YPO4 in P-4m2 was studied in r²SCAN, where its density equals 3.20 g/cm³, its energy above competing phases equals 194 meV/atom and its cohesive energy equals 6.25 eV/atom. Experiment gives YPO4 (xenotime, I41/amd) a density of 4.307 g/cm³ (298 K). Within r2SCAN+U, the (10-1) surface of Bi2InCrO6 in P21/c (ending in O over O) is found to have a moment within spheres of topmost atoms (Cr) of 2.37 μB. Within r²SCAN, La2Rh12Sb7 in P-3 is found to have a states at the Fermi level per eV per atom of its element (La 5d) of 0.71, a states at the Fermi level per eV per atom of its element (La 4f) of 0.086, a states at the Fermi level per eV per atom of its element (Rh 4d) of 0.90, a states at the Fermi level per eV per atom of its element (Sb 5s) of 0.051 and a states at the Fermi level per eV per atom of its element (Sb 5p) of 0.35. K2CdSi in Cmcm was studied in r²SCAN, where its hole mass (along a) equals 0.67 m_e, its hole mass (along c) equals 0.80 m_e and its hole mass (along b) equals 2.5 m_e. Within r2SCAN+rVV10 with HSE06 band edges, zinc orthostannate (101) [spinel (111)]/hexagonal molybdenum ditelluride (0001) is found to have a valence offset (film less substrate) of -0.444 eV and a conduction offset (film less substrate) of 1.16 eV. Within r²SCAN, PuOBr in P4/nmm is found to have a bulk modulus of 29 GPa. Within r²SCAN, YPtP in P63/mmc is found to have a wavelength (dip in reflectance) of 390 nm and a reflectance (dip in reflectance) of 32 %. Within vdW-DF2, CaTa4O11 in P6322 is found to have a lattice constant a of 6.371 Å and a lattice constant c of 12.499 Å. When it is measured, a = 6.217, c = 12.271 Å (X-ray diffraction).